{"compound": "InGa2AlAs4", "space_group": "Pmm2", "system": "+1.6% (001) biaxial strain, out-of-plane dimension fixed", "method": "r²SCAN", "lowest optical-branch frequency at the BZ center (negative for an imaginary mode) [cm-1]": 58.41}
{"compound": "ZnAl4S7", "space_group": "Pmn21", "system": "V_{S}", "method": "the study of a defect in DD-RSH-CAM (on r2SCAN+rVV10's structures)", "DD-RSH-CAM energy separation between the deepest defect level and the nearer of the VBM and CBM [eV]": 1.92, "DD-RSH-CAM depth of the anion-vacancy donor level below the CBM [eV]": 3.28}
{"compound": "Cs3NbO4", "space_group": "I-42m", "method": "HSE06", "calculated density [g/cm^3]": 4.153, "⟨d_NN⟩ [Å]": 2.272, "cell length a [Å]": 6.198, "c [Å]": 11.56, "average of the 4 shortest interatomic distances from the Cs site [Å]": 2.975}
{"compound": "SrIn", "space_group": "Fdd2", "method": "r²SCAN", "average Sr Bader charge [e]": 1.28, "average In Bader charge [e]": -1.28}
{"compound": "non-crystalline (HfO2)0.67(ZrO2)0.25(ZnO)0.08", "method": "r2SCAN+rVV10", "remark": "a learned potential made the glass", "isochoric specific heat capacity from harmonic phonons at 100 K [J/g·K]": 0.131, "isochoric specific heat capacity from harmonic phonons at 150 K [J/g·K]": 0.196, "isochoric specific heat capacity from harmonic phonons at 200 K [J/g·K]": 0.246, "isochoric specific heat capacity from harmonic phonons at 250 K [J/g·K]": 0.284, "isochoric specific heat capacity from harmonic phonons at 300 K [J/g·K]": 0.311, "isochoric specific heat capacity from harmonic phonons at 400 K [J/g·K]": 0.346}
{"compound": "Hf2MoMn3", "space_group": "R-3m", "method": "r²SCAN", "remark": "metallic, and in good metals electrons carry most of the heat", "B/G": 1.89, "longitudinal speed of sound [km/s]": 4.88, "transverse speed of sound [km/s]": 2.72, "Debye-averaged speed of sound [km/s]": 3.02, "characteristic Debye temperature Θ [K]": 361, "lower limit of lattice thermal conductivity [W/(m K)]": 0.92}
{"compound": "Fe2Rh", "space_group": "I4/mmm", "method": "r²SCAN", "unscreened Drude ħω_p [eV]": 6.08, "lowest plasmon excitation energy [eV]": 8.74, "solar absorptivity of the opaque material [%]": 39, "visible light transmittance of a 10 nm film [%]": 19, "width of the hyperbolic region [eV]": 0.00, "mean imaginary part of the interband dielectric function from 800 to 2500 nm": 22}
{"compound": "TaPd3 in contact with indium arsenide (100)", "method": "r²SCAN", "specific interfacial energy [J m-2]": 0.59}
{"compound": "GaGe2", "space_group": "I41/amd", "method": "r²SCAN", "computed bandgap energy [eV]": 0.0}
{"compound": "Mg2PN3", "space_group": "Cmc21", "system": "uniaxial strain ε = -0.5% along [001]", "method": "HSE06", "computed lowest direct band-gap energy E_dir [eV]": 5.826}
{"compound": "Ruddlesden–Popper antiperovskite Li7O2Br3", "system": "absolute temperature 300 K", "method": "r²SCAN", "upper cut-off frequency enclosing 50% of the integrated spectral thermal conductivity κ(ω) [cm-1]": 63, "upper cut-off frequency enclosing 90% of the integrated spectral thermal conductivity κ(ω) [cm-1]": 353}
{"compound": "TaNb3(PO4)6", "space_group": "R3", "method": "r²SCAN", "ΔE_hull [meV per atom]": 0.0, "energy of cohesion [eV atom⁻¹]": 6.02, "calculated density [g/cm^3]": 3.49, "formation energy with SOC [eV atom⁻¹]": -2.618}
{"compound": "In2SeS", "space_group": "Cm", "system": "uniaxial strain ε = +2% along [010]", "method": "r2SCAN+D3(BJ)", "average volume per atom [Å³/atom]": 25}
{"compound": "MgCd4O5", "space_group": "I-4", "method": "SevenNet-l3i5 (machine-learned potential)", "compression modulus [GPa]": 100}
{"compound": "Rb2NbSeBr3F2", "space_group": "Fmm2", "method": "HISS", "average volume per atom [Å³/atom]": 31}
{"compound": "stannite CuZn2GaSe4", "method": "HSE06, with r2SCAN's spin-orbit correction", "computed energy gap of the photodiode's absorbing layer [eV]": 1.76}
{"compound": "TaPd", "space_group": "P4/nmm", "system": "uniaxial strain ε = -1.6% along [100]", "method": "SevenNet-0 (machine-learned potential)", "remark": "without LO-TO splitting", "highest-frequency Γ mode without LO–TO splitting [cm-1]": 188}
{"compound": "Zr4C2SbP", "space_group": "P-6m2", "method": "PET-OMat-S (machine-learned potential)", "G_VRH [GPa]": 81.93, "Young's modulus (Voigt–Reuss–Hill average) [GPa]": 207.4, "elastic modulus C11 [GPa]": 236.8, "elastic modulus C12 [GPa]": 92.46, "elastic modulus C13 [GPa]": 104.8, "elastic modulus C33 [GPa]": 249.8}
{"compound": "InGaAl2O6", "space_group": "C2/c", "system": "at 300 K", "method": "r²SCAN", "lattice thermal conductivity κ_L in the a direction [W/(m K)]": 5.8, "LTC along the b-axis [W/(m K)]": 5.1, "lattice thermal conductivity along the c axis [W/(m K)]": 7.5}
{"compound": "Cd3ZnTe4", "space_group": "I-42m", "system": "Li_{Zn}, optimal growth conditions for forming the defect", "method": "r2SCAN+rVV10 with HSE06 band edges", "charge-state +1 formation energy (E_F at the VB maximum) [eV]": 1.25, "charge-state 0 formation energy (E_F at the VB maximum) [eV]": 0.91, "charge-state -1 formation energy (E_F at the VB maximum) [eV]": 0.97}
{"compound": "P63mc GaN(11-20) on Pca21 HfO2(210)", "method": "r2SCAN+rVV10", "W_sep [J m-2]": 1.67, "minimum interfacial distance [Å]": 1.90, "interfacial dipole [eV]": 0.593}
{"compound": "Ba4MnSn3O12", "space_group": "Im-3m", "method": "r2SCAN+U", "compression modulus [GPa]": 160}
{"compound": "cubic Y2O3", "space_group": "Ia-3", "system": "Zn on Y's site, site 24d at 0.28 0 0.25", "method": "r2SCAN with HSE06 band edges", "full width at half maximum of the emission band at 300 K for electron capture at charge 0 [eV]": 0.62}
{"compound": "Sr3CaO4", "space_group": "Cmmm", "system": "Cl_{O}, Wyck. 4h, x/a = 0.26, y/b = 0, z/c = 0.5", "method": "HSE06", "(0/+) charge transition level above the VBM [eV]": 4.79, "(0/+) charge transition level below the CBM [eV]": 0.02}
{"compound": "LaRu2Ge2B", "space_group": "P4/mmm", "method": "r²SCAN", "occupation n_4s per Ge atom": 1.3, "occupied Ge 4s band center relative to the Fermi level [eV]": -9.53, "occupation n_4p per Ge atom": 2.6, "occupied Ge 4p band center relative to the Fermi level [eV]": -3.75, "occupation n_2p per B atom": 2.1, "occupied B 2p band center relative to the Fermi level [eV]": -4.46}
{"compound": "Na2S4O6·2H2O", "space_group": "C2", "method": "r²SCAN", "m_e* [m_0]": 1.50}
{"compound": "Ca4Rh2Ag", "space_group": "I4/mmm", "method": "r²SCAN", "σ_abs/V for a small spherical nanoparticle in water at λ = 400–700 nm [μm²/μm³]": 32, "σ_abs/V for a small spherical nanoparticle in water at λ = 700–1350 nm [μm²/μm³]": 6.7}
{"compound": "La2YIn3", "space_group": "P4/mmm", "method": "r²SCAN", "shear modulus of elasticity [GPa]": 24.1, "Young's modulus (Y) [GPa]": 62.9, "transverse contraction ratio": 0.31, "calculated density [g/cm^3]": 6.69, "bulk modulus B [GPa]": 54.1, "universal elastic anisotropy (A_U)": 3.0}
{"compound": "VAg3Cu2", "space_group": "P4/mmm", "method": "PBEsol", "remark": "not the ground state; doubtful", "average volume per atom [Å³/atom]": 14}
{"compound": "Sc3TlC", "space_group": "Pm-3m", "system": "holes", "method": "HSE06+SOC", "S (600 K, doping 1e+18 cm⁻³) [uV/K]": -9, "S (600 K, doping 1e+19 cm⁻³) [uV/K]": -4, "S (600 K, doping 1e+20 cm⁻³) [uV/K]": 53, "S (600 K, doping 1e+21 cm⁻³) [uV/K]": 75}
{"compound": "Ca4N2Se", "space_group": "Cmcm", "method": "GW (G0W0 from r2SCAN)", "computed bandgap energy [eV]": 1.6}
{"compound": "La3CuN3", "space_group": "P4/mmm", "system": "neutral H_{i}, 28-atom supercell", "method": "optPBE-vdW", "N(E) within ~0.4 eV of E_F [states/eV per atom]": 0.205}